DFT results

Calculations on La3Ga (space group P4/mmm) with r2SCAN meta-GGA yield a cell volume of 127.8 Å³ and a number of formula units Z of 1.
With r2SCAN meta-GGA, we obtain for AgCs$_2$Cl (space group Cmcm) a unit cell volume (16 atoms) of 714.6 Å³ and a volume per atom of 44.66 Å³.
Calculations on Ti$_2$Ag$_4$S$_2$Te$_3$Se (space group P1) with DFT-LDA yield a volume of the conventional unit cell of 285.5 Å³ and a number of formula units Z of 1.
Calculations on Zn$_{16}$CuAg$_7$B$_8$O$_{32}$ (space group I$\bar{4}$2m) with r2SCANh yield a unit cell volume (128 atoms) of 1312 Å³ and a volume per atom of 10.25 Å³.
With r2SCAN meta-GGA, we obtain for ZnSr$_2$BaSi$_2$O$_8$ (space group P$\bar{3}$m1) a unit cell volume (Z = 1) of 184.6 Å³ and a volume per atom of 13.19 Å³.
With DFT (PBEsol), we obtain for Cd$_2$MgY (space group Fm$\bar{3}$m) a volume of the unit cell (16 atoms) of 357.1 Å³.
With r2SCAN+rVV10, we obtain for BiSb$_5$Se$_3$Te$_6$ (space group Cm) a unit cell volume (30 atoms) of 940.0 Å³ and a volume per atom of 31.33 Å³.
Calculations on Zr2PtSb4 (space group Pm) with r2SCAN+rVV10 yield a cell volume V (28 atoms) of 635.3 Å³.
With DFT (PBEsol), we obtain for Zn$_2$Cd$_2$S$_3$Te (space group P3m1) a volume of the conventional unit cell (8 atoms) of 191.3 Å³ and a volume per atom of 23.92 Å³.
Calculations on Au$_7$PdCu (space group P$\bar{3}$1m) with DFT (PBEsol) yield a unit-cell volume of 295.7 Å³ and a number of atoms in the cell of 18.
With Stillinger-Weber (force field), we obtain for Cd$_2$SeTe (space group R3m) a volume of the unit cell (hexagonal axes) of 368.7 Å³ and a number of formula units Z of 3.
With r2SCAN meta-GGA, we obtain for Cu$_9$Mg$_2$Sr (space group P6$_3$/mmc) a cell volume V of 354.7 Å³ and a number of formula units Z of 2.
With r2SCAN meta-GGA, we obtain for GdMg3 (space group Fm-3m) a volume of the unit cell (16 atoms) of 394.2 Å³.
With optB88-vdW, we obtain for Bi$_3$Rh$_4$Nb$_4$Sb (space group P$\bar{4}$3m) (remark: doubtful) a unit cell volume of 252.2 Å³ and a number of formula units Z of 1.
With r2SCAN+rVV10, we obtain for ThP$_2$ (space group P2$_1$/m) a cell volume V (6 atoms) of 132.7 Å³.
Calculations on MnCsCl$_4$ (space group P4/mmm) with r2SCAN+U+rVV10 yield a volume of the conventional unit cell (6 atoms) of 177.4 Å³.
Calculations on K3Ba (space group Fm-3m) with PET-OMAD-S (machine-learned potential) yield a unit-cell volume of 1120 Å³, a number of formula units Z of 4 and a volume per atom of 70.03 Å³.
With r2SCAN meta-GGA, we obtain for Au$_3$PtLa$_4$ (space group Pmm2) a unit cell volume of 216.7 Å³, a number of formula units Z of 1 and a volume per atom of 27.09 Å³.
With MACE-MPA-0 (machine-learned potential), we obtain for Ni$_8$As$_2$P (space group C2/m) a unit cell volume of 257.6 Å³, a number of atoms in the cell of 22 and a volume per atom of 11.71 Å³.
With r2SCAN meta-GGA, we obtain for SnSi$_4$C (space group Imm2) a volume of the conventional unit cell of 222.5 Å³ and a number of atoms in the cell of 12.
With DFT (PBEsol), we obtain for K2ScTlI6 (space group R3) a unit cell volume (hexagonal axes, 60 atoms) of 2574 Å³.
Calculations on Bi$_3$GeVMoO$_{12}$ (space group Cc) with r2SCAN meta-GGA yield a conventional cell volume (72 atoms) of 939.6 Å³ and a volume per atom of 13.05 Å³.
Calculations on InRh$_3$ (space group I4/mmm) with r2SCAN+rVV10 yield a volume of the unit cell (Z = 2) of 119.9 Å³.
Calculations on PuInK$_2$Br$_6$ (space group P2$_1$/c) with r2SCAN+rVV10 yield a unit-cell volume of 703.6 Å³ and a number of atoms in the cell of 20.
With rev-vdW-DF2, we obtain for PtSn$_3$S$_8$ (space group P$\bar{3}$m1) a unit cell volume of 261.4 Å³, a number of atoms in the cell of 12 and a volume per atom of 21.78 Å³.
Calculations on Fe$_4$SrBaO$_8$ (space group P31m) with r2SCAN meta-GGA yield a volume of the conventional unit cell (28 atoms) of 411.6 Å³.
Calculations on Tc$_2$Ba$_4$Na$_2$O$_{11}$ (space group Amm2) with r2SCAN meta-GGA yield a unit cell volume (Z = 2) of 583.3 Å³ and a volume per atom of 15.35 Å³.
Calculations on V$_2$LuLaO$_8$ (space group I$\bar{4}$m2) with r2SCAN+rVV10 yield a volume of the unit cell (Z = 2) of 331.7 Å³.
With PET-OMat-S (machine-learned potential), we obtain for GaInSbAs (space group Pmm2) a unit cell volume of 358.0 Å³, a number of atoms in the cell of 12 and a volume per atom of 29.84 Å³.
With r2SCAN+rVV10, we obtain for HgZn3O4 (space group C2/c) a unit cell volume of 420.8 Å³ and a number of formula units Z of 4.
With r2SCAN meta-GGA, we obtain for Pd$_6$Mn$_5$Sb (space group P2/m) a conventional cell volume (12 atoms) of 184.8 Å³.
Calculations on Mn$_2$NaHO$_2$ (space group Cmc2$_1$) with r2SCAN meta-GGA yield a unit cell volume of 316.6 Å³, a number of formula units Z of 4 and a volume per atom of 13.19 Å³.